aragonite CaCO3 [Pnma], O vacancy, site 8d at 0.09 0.03 0.82, in the growth that favours it most | r2SCAN with HSE06 band edges | energy of formation for net charge +2 with the electron chemical potential at the VBM -2.31 eV | energy of formation for net charge +1 with the electron chemical potential at the VBM -0.53 eV | energy of formation for net charge 0 with the electron chemical potential at the VBM 1.94 eV | energy of formation for net charge -1 with the electron chemical potential at the VBM 6.88 eV | energy of formation for net charge -2 with the electron chemical potential at the VBM 12.26 eV
Ba2ZrF8 [Pnma] | DFT (r2SCAN) | zirconium electric field gradient (V_zz) 5.03 ×10²¹ V/m² | Zr-site field-gradient asymmetry parameter 0.66 | absolute value of eQV_zz/h at the zirconium nucleus 21.4 MHz | frequency of the uppermost Zr NQR line 6.00 MHz
CsNiScF6 [Imma] | r2SCAN+U | antiferromagnetic-to-paramagnetic transition temperature 7.5 K | magnetic transition temperature (MFA) 35 K | Curie–Weiss θ -35 K | magnon bandwidth 9.2 meV | spin-wave velocity v_sw (maximum) 5.1 km s⁻¹ | slowest spin-wave velocity v_sw 0.83 km s⁻¹
Ba6Sr8Ir [R-3] | DFT (r2SCAN) | log-log slope of magnetic moment versus volume 0.03 | modulus of hydrostatic compression 10.6 GPa
K2LiInBr6 [P2_1/c] | r2SCAN+rVV10 | number of 3p electrons per potassium atom in filled states 6.0 | occupied K 3p band center relative to the valence band maximum -11.58 eV | number of 5s electrons per indium atom in filled states 0.9 | occupied In 5s band center relative to the valence band maximum -5.40 eV | number of 5p electrons per indium atom in filled states 1.5 | number of 4p electrons per bromine atom in filled states 5.5
Pd2SnS3 [P-3m1] | DFT (r2SCAN) | ρ × λ (worst axis) 28.3 ×10⁻¹⁶ Ω m² | degree of spin polarization of the current -15 %
Fm-3m PbS (110) on an I4_1/amd ScPO4 (100) substrate | r2SCAN+rVV10 with HSE06 band edges | barrier height for holes going from PbS to ScPO4 3.70 eV | barrier height for electrons going from ScPO4 to PbS -2.56 eV
ScPtIn [P-62m] | DFT (r2SCAN) | bulk modulus 122 GPa
Li3BN2 [P21/c], C on N's site, site 4e at 0.07 0.56 0.78, in the growth that favours it most | r2SCAN with HSE06 band edges | formation energy (E_F = E_g/2) 1.54 eV
LaAg2In3 [Immm] | DFT (r2SCAN) | d_NN(Ag–Ag) 2.72 Å | d_NN(In–In) 2.74 Å | d_NN(Ag–In) 2.77 Å | d_NN(La–Ag) 3.35 Å
NiRh4CuGa2 [P4/mmm] | DFT (r2SCAN) | C_abs/V of a small sphere in water (400–700 nm) 15 μm²/μm³ | C_abs/V of a small sphere in water (700–1350 nm) 4.5 μm²/μm³
BaSrMg4 [F-43m] | hybrid DFT (HSE06) (remark: doubtful: it includes the strain energy of another functional's geometry) | formation enthalpy -0.1 eV atom⁻¹
YbPd2Ge2 [I4/mmm] | DFT (r2SCAN) | elastic modulus c11 142 GPa | elastic modulus c12 65.9 GPa | elastic modulus c13 95.6 GPa | elastic modulus c33 167 GPa | elastic modulus c44 37.6 GPa | elastic modulus c66 19.8 GPa
Dy4BIBr4 [C2/m] | r2SCAN+rVV10 | formation enthalpy -1.6 eV atom⁻¹
Na3Sr3GaP4 [P63mc] | r2SCAN+rVV10 | convex hull distance ΔE_hull 0.0 meV per atom | atomization energy per atom 3.37 eV atom⁻¹ | ρ_calc 3.14 g/cm3
MgTa2Ir3 [P4/mmm] | DFT (r2SCAN) | real relative permittivity (n² − k²) at 633 nm 5.0 | absorptive part ε_2 of the complex permittivity for 633 nm light 21
Rh7In [Fm-3m] | PET-OMat-S (machine-learned potential) | min. optical phonon freq. at Γ (imag. as negative) 93.57 cm⁻¹
Sn2PSe [R-3m] | DFT (r2SCAN) | number of 5s electrons per tin atom in filled states 1.7 | mean energy of the filled tin 5s states measured from the Fermi level -6.30 eV | number of 5p electrons per tin atom in filled states 1.9 | number of 3p electrons per phosphorus atom in filled states 3.7 | mean energy of the filled phosphorus 3p states measured from the Fermi level -3.41 eV | number of 4p electrons per selenium atom in filled states 4.4
RuAs4 [C2221] | DFT (r2SCAN) | ρ_calc 7.03 g/cm3 | formation energy with respect to competing phases 30 meV per atom | atomization energy per atom 3.80 eV atom⁻¹
SiSn [R-3m], +1% [0001] uniaxial strain | hybrid DFT (HSE06) | theoretical electronic band gap 0.0 eV
LaCu3 [R-3m] | DFT (r2SCAN) | elastic modulus c11 148 GPa | elastic modulus c12 66.3 GPa | elastic modulus c13 52.0 GPa | elastic modulus c33 116 GPa | elastic modulus c44 17.6 GPa | elastic modulus c14 8.7 GPa
TaB (tantalum monoboride) [Cmcm] | DFT (r2SCAN) | current spin polarisation (positive for majority spin) 0.00 % | minimum plasma frequency over all directions 4.40 eV | largest plasma energy ħω_p along any direction 5.48 eV | electron mean free path–resistivity product λρ_0 14.6 10⁻¹⁶ Ω m² | resistivity–mean free path product along the most favorable axis 12.9 10⁻¹⁶ Ω m² | highest ρλ among the transport axes 19.3 10⁻¹⁶ Ω m²
Y3CuGeSe7 [P6_3] | DFT (r2SCAN) | thermal expansion contribution to the band gap temperature coefficient at 300 K -0.06 meV/K | band gap shift due to zero-point lattice expansion -2 meV | thermal expansion contribution to the band gap renormalization at 300 K (including zero-point expansion) -16 meV
Y8As4S3 [C2/m] | DFT (r2SCAN) | mean atoms-in-molecules (AIM) charge on Y 1.62 e | mean atoms-in-molecules (AIM) charge on As -1.99 e | mean atoms-in-molecules (AIM) charge on S -1.66 e